DFT results

Within r2SCAN+rVV10 with HSE06 band edges, I4/mmm BaO2(001) on P63mc ZnO(11-20) is found to have a VBO (BaO₂ relative to ZnO) of -0.185 eV and a CBO (BaO₂ relative to ZnO) of 1.15 eV.